DFT results

According to r2SCAN, NiZn$_7$ in Fm$\bar{3}$m has a unit cell volume of 425.3 Å³ and a number of atoms in the cell of 32.
At the r2SCAN level, Ba$_4$YNp$_3$O$_{12}$ in C2/m shows a unit cell volume (Z = 2) of 672.8 Å³.